Q: What does GGA-PBEsol give for Zr3TiO8 (I-42m)?
A: The volume of the unit cell (24 atoms) is 262.2 Å³.

Q: What does r²SCAN give for AuIr2Zn3 (Cmmm)?
A: The cell volume is 168.8 Å³, the number of formula units Z is 2 and the volume per atom is 14.07 Å³.

Q: What does r²SCAN give for Bi3Ir4P4Sb (P1)?
A: The cell volume (Z = 1) is 234.9 Å³.

Task: estimate the r²SCAN result for scheelite LuNbO4 (I41/a).
Answer: unit-cell volume 285.1 Å³, number of formula units Z 4 and volume per atom 11.88 Å³

Task: estimate the PBE+D3(BJ) result for orthorhombic NiSe5Ta2.
Answer: conventional cell volume (32 atoms) 679.3 Å³

Q: What does HSE12 give for HgMg3STe3 (P3m1)?
A: The volume of the conventional unit cell is 247.7 Å³ and the number of formula units Z is 1.

Task: estimate the r²SCAN+rVV10 result for OS (P-1).
Answer: unit-cell volume 1255 Å³, number of atoms in the cell 64 and volume per atom 19.61 Å³

Q: What does PET-OMATPES (a learned potential that was trained on r²SCAN), at its own relaxed structure and not DFT's give for α-C2Th (C2/c)?
A: The volume of the unit cell is 186.8 Å³ and the number of formula units Z is 4.

Task: estimate the HISS result for TaV6 (I4/mmm) (remark: doubtful: it relaxed to a cell whose proportions differ from the given one's by over 8%).
Answer: cell volume (Z = 2) 194.3 Å³

Task: estimate the r²SCAN+rVV10 result for K4Mg3Rb2Se6Si3Te6 (C2).
Answer: unit cell volume 1632 Å³ and number of formula units Z 2

Q: What does GGA-PBEsol give for BeCd4Se3Te2 (Imm2)?
A: The volume of the conventional unit cell is 557.7 Å³ and the number of atoms in the cell is 20.

Task: estimate the r²SCAN result for CoH6La2 (Fm-3m).
Answer: unit cell volume 396.7 Å³, number of formula units Z 4 and volume per atom 11.02 Å³

Task: estimate the r²SCAN result for PaS (Fm-3m).
Answer: unit cell volume 168.1 Å³ and number of atoms in the cell 8

Task: estimate the r²SCAN result for AuCaCdIn (Cmc21).
Answer: volume of the unit cell 374.1 Å³ and number of formula units Z 4

Q: What does r²SCAN give for Hf2PdPt3 (P4mm)?
A: The unit cell volume is 102.5 Å³, the number of atoms in the cell is 6 and the volume per atom is 17.09 Å³.

Q: What does GGA-PBE give for CoFe2Pd (P4/mmm)?
A: The cell volume is 51.10 Å³ and the number of atoms in the cell is 4.

Task: estimate the r²SCAN+U result for BaMn2O5Y (P4/nmm).
Answer: cell volume V (18 atoms) 235.6 Å³

Q: What does GGA-PBEsol give for AuGeLaZn2 (Imm2)?
A: The unit cell volume is 193.7 Å³ and the number of formula units Z is 2.

Task: estimate the r²SCAN+rVV10 result for NiPd2Sc4Zn (R-3m).
Answer: unit-cell volume (hexagonal axes) 415.1 Å³, number of formula units Z 3 and volume per atom 17.30 Å³

Q: What does r²SCAN give for Y5Sb4S (C2/m)?
A: The unit cell volume is 563.0 Å³ and the number of atoms in the cell is 20.

Q: What does r²SCAN give for O6ScTi8 (P2/m)?
A: The unit-cell volume (15 atoms) is 184.2 Å³.

Task: estimate the r²SCAN result for MgScIrPt (F-43m).
Answer: conventional cell volume 257.0 Å³ and number of formula units Z 4

Task: estimate the GGA-PBEsol result for YMo2W2Cu3O12 (C2/m) (remark: doubtful).
Answer: unit-cell volume 425.9 Å³ and number of atoms in the cell 40

Task: estimate the r²SCAN result for La2O (P63mc).
Answer: unit-cell volume 156.1 Å³, number of formula units Z 2 and volume per atom 26.01 Å³

Task: estimate the r²SCAN result for LaPdSiZn2 (Imm2).
Answer: unit cell volume (Z = 2) 188.2 Å³

Task: estimate the GGA-PBEsol result for corundum-type O3Ti2.
Answer: unit cell volume (hexagonal axes, Z = 6) 304.3 Å³

Q: What does HSE give for Mg3Pd5AuZn3 (Imm2)?
A: The unit cell volume is 363.8 Å³ and the number of atoms in the cell is 24.

Q: What does r²SCAN+U give for Ca2MnO6Te (P21/c)?
A: The volume of the unit cell (Z = 2) is 243.6 Å³.

Task: estimate the r²SCAN result for As4FeLa2 (Fmm2).
Answer: unit cell volume (Z = 8) 1336 Å³ and volume per atom 23.85 Å³

Q: What does r²SCAN+rVV10 give for Sr2Ag2BiSb (P-6m2)?
A: The unit cell volume (Z = 1) is 172.7 Å³.

Q: What does GGA-PBEsol give for TaZr2Ru4Ge2Si2 (Immm)?
A: The cell volume V is 339.4 Å³ and the number of atoms in the cell is 22.

Task: estimate the PET-MAD-S 1.6 (machine-learned potential) result for AsHInNa (P63mc).
Answer: unit cell volume 171.3 Å³ and number of formula units Z 2